Calculated properties

Compound & Symmetry & System & Method & Remark & Result \\
\hline
cubic ordered SnTe$_{0.25}$Se$_{0.75}$ & P2$_1$3 & (201) face & r2SCAN+rVV10 & - & specific surface energy 0.36 J/m2 \\
quartz (SiO$_2$) & P3$_2$21 & arsenic–vacancy complex (As$_{\mathrm{Si}}$–Va$_{\mathrm{Si}}$) & HSE06 & As_Si–v_Si(-1) has rearranged away from the named sites; the host may rearrange around As_Si–v_Si(-1); the host may rearrange around v_Si(-2) & binding energy of the complex (As$_{\mathrm{Si}}$[+1] + Va$_{\mathrm{Si}}$[-2] ⇌ (As$_{\mathrm{Si}}$–Va$_{\mathrm{Si}}$)[-1], positive if bound) 3.67 eV \\
monoclinic Na$_3$MnF$_6$ & P2$_1$/c & - & r2SCAN+U & - & Curie temperature (Tc) 0.69 K; magnetic ordering temperature in the mean-field approximation 0.88 K; Curie-Weiss temperature θ$_{CW}$ 0.88 K; spin-wave bandwidth 0.17 meV; spin-wave stiffness coefficient 0.57 meV Å²; micromagnetic exchange constant 0.01 pJ/m \\
tetragonal CoPtSn$_4$ & P4/mmm & - & r²SCAN & - & 11 component of the elastic stiffness tensor in Voigt notation 155 GPa; 12 component of the elastic stiffness tensor in Voigt notation 82.5 GPa; 13 component of the elastic stiffness tensor in Voigt notation 77.5 GPa; 33 component of the elastic stiffness tensor in Voigt notation 171 GPa; 44 component of the elastic stiffness tensor in Voigt notation 35.1 GPa; 66 component of the elastic stiffness tensor in Voigt notation 46.4 GPa \\
tetragonal ordered Mg$_{0.2}$Cd$_{0.8}$Te & I$\bar{4}$m2 & substitutional iron impurity at the magnesium site (Fe$_{\mathrm{Mg}}$) & r2SCAN+rVV10 with HSE06 band edges & - & number of unpaired electrons (q = +1) 5; number of unpaired electrons (q = 0) 4; number of unpaired electrons (q = -1) 3 \\
trigonal ordered Mg$_{0.5}$Zn$_{0.5}$S$_{0.75}$Te$_{0.25}$ & P3m1 & - & PBEsol & - & formation enthalpy -0.89 eV atom⁻¹ \\
orthorhombic Ba$_2$MgHfS$_5$ & Cmc2$_1$ & - & r2SCAN+rVV10 & - & b-axis hole effective mass 0.98 m₀; c-axis hole mass m$_h$,c 2.0 m₀; hole effective mass along [100] 2.7 m₀ \\
Ge & - & hydrogen–oxygen complex (H$_{\mathrm{i}}$–O$_{\mathrm{i}}$) & HSE06 & - & binding energy of the complex (p-type limit, E$_F$ = E$_v$, positive if bound) 1.04 eV; binding energy of the complex (E$_F$ = E$_v$ + E$_g$/2, positive if bound) 1.04 eV; binding energy of the complex (n-type limit, E$_F$ = E$_c$, positive if bound) 0.44 eV; binding energy of the complex (neutral pair from neutral constituents, positive if bound) 0.96 eV \\
cubic CsPbCl$_3$ & Pm$\bar{3}$m & - & LDA & - & lowest optical phonon frequency at Γ (imaginary shown as negative) -30.25 1/cm \\
trigonal BSF & P3c1 & (10$\bar{1}$1) face & r2SCAN+rVV10 & perhaps lowered by a distortion & specific surface energy 0.88 J/m2 \\
monoclinic Sc$_5$SiS$_5$ & C2/m & - & r²SCAN & - & Sc 3d PDOS at E$_F$ (states/eV/Sc atom) 0.37; Si 3p PDOS at E$_F$ (states/eV/Si atom) 0.087; S 3p PDOS at E$_F$ (states/eV/S atom) 0.034 \\
tetragonal Sr$_3$SnSe$_4$ & P4/mmm & - & r2SCAN+rVV10 & - & shear modulus of elasticity 29.1 GPa; modulus of elasticity 72.8 GPa; Poisson's ratio (μ) 0.25; ρ$_{calc}$ 4.89 g/cc; hydrostatic bulk modulus 48.5 GPa; A^U 1.2 \\
monoclinic NaY(PO$_4$)F & C2/m & substitutional sulfur impurity at the fluorine site (S$_{\mathrm{F}}$) & HSE06 & further charges may be stable & (+3/+1) defect level above the top of the valence band 1.50 eV; (+3/+1) defect level below the bottom of the conduction band 6.01 eV; (+1/0) defect level above the top of the valence band 3.00 eV; donor ionization energy (+1/0) 4.52 eV; acceptor ionization energy (0/-1) 3.26 eV; (0/-1) defect level below the bottom of the conduction band 4.26 eV \\
monoclinic RbUI$_4$ & C2/m & - & r2SCAN+rVV10 & - & layer-to-layer distance in the crystal 6.65 angstrom; shortest interlayer contact 4.10 angstrom \\
tetragonal Fe$_6$RhSi & P4/mmm & (111) face & r²SCAN & - & electron work function 4.48 eV \\
hexagonal CdTi$_3$N$_2$ & P6$_3$/mmc & - & r²SCAN & - & magnetic moment 0.00 μB per atom \\